GGA-PBE predicts that AuPTeI (space group Pmc2₁) has a unit cell volume (8 atoms) of 238.0 Å³.